Formula & Symmetry & Theory & Remark & First 4f-to-5d absorption energy E$_{abs}$ of Ce(III) [eV] \\
\hline
BaCaSi$_4$O$_{10}$ & P4/ncc & r2SCAN+U ΔSCF, scaled to measurement & in a strongly distorted host & 3.56 \\